Calculated properties

| compound | symmetry | theory | result |
|---|---|---|---|
| La7TcBr12 | R-3, No. 148 | r2SCAN+rVV10 shifted to the HSE06 gap | calculated absorption onset relative to the band gap 0.00 eV; energy at which direct absorption first reaches 10 per micrometre 0.42 eV; direct absorption coefficient at 589 nm 11 per μm; ideal PCE at 0.5 μm absorber thickness (direct transitions only) 9.1 % |
| AcPuN2Br | P21/m, No. 11 | r2SCAN shifted to the HSE06 gap | calculated absorption onset relative to the band gap 0.00 eV; energy at which direct absorption first reaches 10 per micrometre 1.90 eV; ideal PCE at 0.5 μm absorber thickness (direct transitions only) 25.2 % |
| AgPtPS2 | Cmc21, No. 36 | r2SCAN shifted to the HSE06 gap | calculated absorption onset relative to the band gap 0.44 eV; energy at which direct absorption first reaches 10 per micrometre 1.63 eV; direct absorption coefficient at 589 nm 26 per μm; ideal PCE at 0.5 μm absorber thickness (direct transitions only) 19.1 % |
| Cu2FeInTe4 | I-4, No. 82 | r2SCAN+rVV10 shifted to the HSE06 gap | calculated absorption onset relative to the band gap 0.27 eV; energy at which direct absorption first reaches 10 per micrometre 1.16 eV; direct absorption coefficient at 589 nm 57 per μm; ideal PCE at 0.5 μm absorber thickness (direct transitions only) 16.4 % |
| Na3Cr2SbS6 | C2/m, No. 12 | r2SCAN shifted to the HSE06 gap | calculated absorption onset relative to the band gap 0.14 eV; energy at which direct absorption first reaches 10 per micrometre 3.04 eV; direct absorption coefficient at 589 nm 4.0 per μm; ideal PCE at 0.5 μm absorber thickness (direct transitions only) 22.5 % |
| CsRb4CuSb2 | R-3m, No. 166 | r2SCAN+rVV10 shifted to the HSE06 gap | calculated absorption onset relative to the band gap 0.44 eV; energy at which direct absorption first reaches 10 per micrometre 2.29 eV; direct absorption coefficient at 589 nm 2.4 per μm; ideal PCE at 0.5 μm absorber thickness (direct transitions only) 17.3 % |
| BiScO4 | P2/c, No. 13 | r2SCAN shifted to the HSE06 gap | calculated absorption onset relative to the band gap 0.22 eV; energy at which direct absorption first reaches 10 per micrometre 3.29 eV; direct absorption coefficient at 589 nm 0.00 per μm; ideal PCE at 0.5 μm absorber thickness (direct transitions only) 7.7 % |
| In2TeSe2 | I41md | r2SCAN+rVV10 shifted to the HSE06 gap | calculated absorption onset relative to the band gap 0.04 eV; energy at which direct absorption first reaches 10 per micrometre 3.04 eV; direct absorption coefficient at 589 nm 0.00 per μm; ideal PCE at 0.5 μm absorber thickness (direct transitions only) 16.7 % |